First-principles data

Within DFT (r2SCAN), Y2Sc2CBi2 (space group I4/mmm) is found to have a Re(ε) at 633 nm of 6.3 and an Im(ε) at 633 nm of 8.6. Ba3Rh7B2 (space group R-3m) was studied in DFT (r2SCAN), where its Re(ε) at 633 nm equals -3.0 and its Im(ε) at 633 nm equals 16. Cu12AuGa3 (space group P4/mmm) was studied in DFT (r2SCAN), where its Re(ε) at 633 nm equals -14 and its Im(ε) at 633 nm equals 7.5. Within r²SCAN+rVV10, AgTe2 (space group Pnnm) is found to have a Re(ε) at 633 nm of 5.1 and an Im(ε) at 633 nm of 8.9.